Computed values

- Mn1 O4 Pd1 (space group P2_1/c, no. 14): PBEsol+DMFT largest lasting moment of a d shell in the paramagnet 2.904 μB, largest instantaneous moment of a d shell 3.110 μB
- NbNiIn (space group I4mm): r²SCAN field gradient Vzz (Nb) 6.51 ×10²¹ V/m², field gradient's asymmetry (Nb) 0.00, quadrupole coupling size (Nb) 50.3 MHz, highest NQR line (Nb) 8.39 MHz, field gradient Vzz (Ni) -1.97 ×10²¹ V/m², field gradient's asymmetry (Ni) 0.00
- Am1 Ge1 K1 S4 (space group P2_1, no. 4): r2SCAN+rVV10 energy above hull 0.0 meV/atom, cohesive energy 4.16 eV/atom, density 4.49 g/cm³, formation energy with spin-orbit coupling -1.330 eV/atom
- C12H15ClO3 (space group P2_1, no. 4): r2SCAN+rVV10 mean Bader basin volume (C) 7.4 Å³, mean Bader basin volume (H) 6.0 Å³, mean Bader basin volume (O) 17.1 Å³, mean Bader basin volume (Cl) 29.3 Å³
- Cr1 F6 (space group R-3, no. 148): DD-RSH-CAM calculated band gap 5.7 eV
- N1 Si3 Zr5(11-22) (space group P6_3/mcm, no. 193), Si-terminated, with 2 Zr beneath: r²SCAN surface energy 1.9 J/m²
- Ga5 Pd5 Sr2 (space group Pmmm, no. 47): r²SCAN states at the Fermi level 0.43 per eV per atom
- B2 Ir3 Sc1 (space group P6/mmm, no. 191): HSE06 density of states within about 0.2 eV of the Fermi level 0.202 states/eV per atom
- Be1 Te2 Zn1 (space group Cm, no. 8), for T = 600 K: r2SCAN+rVV10 frequency below which heat is carried (50%) 40 cm-1, frequency below which heat is carried (90%) 96 cm-1
- GaAlP2 (space group P-4m2): r²SCAN mean phonon frequency (Ga) 177 cm-1, mean phonon frequency (Al) 316 cm-1, mean phonon frequency (P) 313 cm-1
- As4 Au1 In4 Sb1 (space group Imm2, no. 44): HSE06 calculated band gap 0.0 eV
- Y3Ni2In3 (space group P-62m), (11-20) surface, ending in 2 Ni over Y and, on the other side, ending in 2 In over In: r²SCAN mean surface energy 1.25 J/m², mean tensile surface stress averaged over directions 0.9 N/m
- Ge1 Ru5 (space group Cmmm, no. 65), strained +1.5% in shear between [001] and [100]: PBEsol density of states within about 0.2 eV of the Fermi level 1.066 states/eV per atom, energy relative to the unstrained cell 1.941 meV/atom, shear stress 3.031 GPa
- Cu2GaBS4 (space group I-4), Cr on Cu's site, site 2a at 0 0 0, in the growth that favours it most: r2SCAN with HSE06 band edges formation energy with Fermi level at valence band top (charge +2) 0.99 eV, formation energy with Fermi level at valence band top (charge +1) 1.23 eV, formation energy with Fermi level at valence band top (charge 0) 2.25 eV, formation energy with Fermi level at valence band top (charge -1) 4.64 eV, formation energy with Fermi level at valence band top (charge -2) 7.26 eV, formation energy with Fermi level at valence band top (charge -3) 10.47 eV
- Cu1 Ga4 Ir3 La2 (space group P-4m2, no. 115), (110) plane strained biaxially by +2%: PBEsol volume 19 Å³ per atom
- ZnInAlS4 (space group I-4): r²SCAN elastic constant (C16) -0.8 GPa
- Pb2 Se5 Sn4 Te1 (space group P3m1, no. 156): r²SCAN lattice constant a 4.329 Å, lattice constant c 21.47 Å, density 6.730 g/cm³, mean distance to the nearest neighbour 2.981 Å
- Ca6 O1 Sn2 (space group Fm-3m, no. 225): HSE06 calculated band gap 0.7 eV
- Hf4NiPd7Al4 (space group P-43m): MACE-MPA-0 (machine-learned potential) lowest optical phonon at the zone centre (negative if imaginary) 22.84 cm⁻¹
- Sr-terminated SrHfO3(101) with an Au(001) overlayer: r2SCAN+rVV10 with HSE06 band edges electron barrier 3.14 eV
- C26H32N2O8 (space group P-1, no. 2): r2SCAN+rVV10 bulk modulus 13 GPa
- ordered AlP0.25As0.75 (space group P3m1, no. 156): PBEsol (remark: without LO-TO splitting) highest zone-center phonon frequency 429 cm⁻¹
- Lu2MgS4 thiospinel: r²SCAN bulk modulus 70 GPa
- Gd2 O3 (space group R-3c, no. 167): r²SCAN nearest neighbours (Gd–O) 2.28 Å
- TlAg2OsCl8 (space group P-1): r2SCAN+rVV10 volume 24 Å³ per atom
- Ti3WGa2 (space group P4/mmm): r²SCAN interband ε2 (3 eV) 17, interband ε2 (5 eV) 15
- C1 Ca1 N2 (space group P2_1/c, no. 14): r²SCAN field gradient Vzz (Ca) 2.28 ×10²¹ V/m², field gradient's asymmetry (Ca) 0.63, quadrupole coupling size (Ca) 2.25 MHz, highest NQR line (Ca) 0.461 MHz, field gradient Vzz (C) -4.22 ×10²¹ V/m², field gradient's asymmetry (C) 0.07
- La(001) on ZrO2(001) (tetragonal zirconia structure): r2SCAN+rVV10 (remark: this method failed its lab check) work of separation 1.76 J/m², work of adhesion (at most twice the metal's surface energy) 1.68 J/m², contact angle 0 degrees
- ordered BBr0.5I2.5 (space group Pm, no. 6), external pressure of 8 GPa: rVV10 volume 27 Å³ per atom
- R-3c CaCO3(10-11) with a Pca2_1 ZrO2(210) overlayer: r2SCAN+rVV10 with HSE06 band edges valence offset (film less substrate) 0.06 eV, conduction offset (film less substrate) -1.57 eV
- Ag2 Ga1 Pd1 Sc4 (space group R-3m, no. 166): r²SCAN colour CIELAB (L*) 70, colour CIELAB (a*) 2, colour CIELAB (b*) 2, colour CIELAB (C*) 3
- B2 Ba3 N4 (space group P2_12_12_1, no. 19): r²SCAN (remark: signs depend on the cell's orientation) ions' part of the Pockels coefficient (r52) -0.82 pm/V, ions' part of the Pockels coefficient (r63) -0.34 pm/V, ions' part of the Pockels coefficient (r41) -0.16 pm/V